Computed values

TiRhInO5 (#1)
functional: r2SCAN meta-GGA
magnetic moment: 0.00 μB per formula unit